Computed values

1. Tl4Cd3F12 (thallium cadmium fluoride) (R-3m): r²SCAN net moment per formula unit 0.00 μB
2. Ti2Br (titanium bromide) (R-3m): HSE06+D3 net moment per formula unit 1.06 μB
3. Pd2MnPt3Ni2 (Cmmm): LDA (remark: another spin order may be lower) net moment per formula unit 5.03 μB
4. MnFeCoPd intermetallic (Amm2): PBE (remark: another spin order may be lower) net moment per formula unit 8.70 μB
5. LiLa(CN2)2 (P2_1/m): r2SCAN+rVV10 net moment per formula unit 0.00 μB
6. Li4Fe3AlO8 (R-3m): r2SCAN+U net moment per formula unit 0.00 μB
7. FeCoNiAl intermetallic (P4mm): PBEsol (remark: another spin order may be lower) net moment per formula unit 4.37 μB
8. Nb2Co3Ni3 intermetallic (C222): PBEsol (remark: another spin order may be lower) net moment per formula unit 1.92 μB
9. ZrSn15S32 (R-3m): r2SCANh net moment per formula unit 0.00 μB
10. ScTiOsO6 (P312): r2SCAN+U net moment per formula unit 0.00 μB
11. Ta3Mn3N (tantalum manganese nitride) (I4_1md): r²SCAN net moment per formula unit 2.64 μB
12. Ti4WCu3 intermetallic (P4/mmm): LDA (remark: another spin order may be lower) net moment per formula unit 1.27 μB
13. Ba3In2O6 (R-3c): HSE06 net moment per formula unit 0.00 μB
14. L12 Ni3In: TPSS net moment per formula unit 0.75 μB
15. LaMoO4 (lanthanum molybdenum oxide) (I4_1/a): r2SCAN+U net moment per formula unit 1.00 μB
16. Ag2BaSiSe4 (I-42m): r²SCAN net moment per formula unit 0.00 μB
17. IrMoO6 (iridium molybdenum oxide) (R-3): r2SCAN+U net moment per formula unit 0.00 μB
18. Fe5Rh4Pd intermetallic (P4/mmm): r²SCAN net moment per formula unit 21.14 μB
19. MnFeSn4 intermetallic (I422): r²SCAN net moment per formula unit 0.00 μB
20. Zr2I3Br (Pmn21): r²SCAN net moment per formula unit 0.00 μB
21. Ra2EuMoO6 (radium europium molybdenum oxide) (Fm-3m): r²SCAN net moment per formula unit 7.0 μB
22. BaTeS (Cmcm): PBE net moment per formula unit 0.00 μB
23. Li4CoFeS4 (lithium cobalt iron sulfide) (P3m1): r²SCAN (remark: the magnetic order is undecided) net moment per formula unit 0.00 μB
24. Fe4IrCuGe2 (iron iridium copper germanide) (P-4m2): OFR2 (remark: another spin order may be lower) net moment per formula unit 8.97 μB